Calculated properties

Within r2SCAN+rVV10 with HSE06 band edges, Pnma GeS(001) on I-42d SiO2(110) is found to have a valence band offset ΔE_v (positive if lower in the substrate) of 4.23 eV and a conduction band offset ΔE_c (positive if lower in the substrate) of -1.91 eV.

cubic barium sulfide (100)/cubic strontium selenide (100) was studied in r2SCAN+rVV10 with HSE06 band edges, where its valence band offset ΔE_v (positive if lower in the substrate) equals -0.467 eV and its conduction band offset ΔE_c (positive if lower in the substrate) equals -0.341 eV.

tin selenide (010) [Cmcm]/tetragonal barium calcium tungstate (110) was studied in r2SCAN+rVV10 with HSE06 band edges, where its valence band offset ΔE_v (positive if lower in the substrate) equals 3.12 eV and its conduction band offset ΔE_c (positive if lower in the substrate) equals -0.639 eV.

Within r2SCAN+rVV10 with HSE06 band edges, tetragonal zinc silicon arsenide (110)/β-Mg₂Si(110) is found to have a valence band offset ΔE_v (positive if lower in the substrate) of -0.38 eV and a conduction band offset ΔE_c (positive if lower in the substrate) of 0.77 eV.